At the r2SCAN level, Ru2GeSi in P4/mmm, #123 shows a convex hull distance ΔE_hull of 42 meV atom⁻¹, a cohesive energy of the solid of 5.71 eV/atom, a DOS at EF of 0.15 per eV per atom, an unenhanced Sommerfeld coefficient γ of 1.40 mJ/(mol K²) and a calculated density of 9.67 g/cm3.
At the r2SCAN level, Nb2V2W intermetallic in Cmcm, #63 shows a convex hull distance ΔE_hull of 83 meV atom⁻¹, a cohesive energy of the solid of 6.03 eV/atom, a DOS at EF of 0.99 per eV per atom, an unenhanced Sommerfeld coefficient γ of 11.65 mJ/(mol K²), a calculated density of 9.95 g/cm3 and a formation energy with SOC of 0.010 eV/atom.
According to r2SCAN+rVV10, Y2SnSe in I41/amd has a convex hull distance ΔE_hull of 2 meV atom⁻¹, a cohesive energy of the solid of 5.22 eV/atom, a DOS at EF of 0.17 per eV per atom, an unenhanced Sommerfeld coefficient γ of 1.60 mJ/(mol K²), a calculated density of 5.78 g/cm3 and a formation energy with SOC of -1.505 eV/atom.
At the r2SCAN level, the zirconium copper phosphide ZrCuP2 in P4/nmm, #129 shows a convex hull distance ΔE_hull of 41 meV atom⁻¹, a cohesive energy of the solid of 4.94 eV/atom, a DOS at EF of 0.34 per eV per atom, an unenhanced Sommerfeld coefficient γ of 3.20 mJ/(mol K²) and a calculated density of 5.97 g/cm3.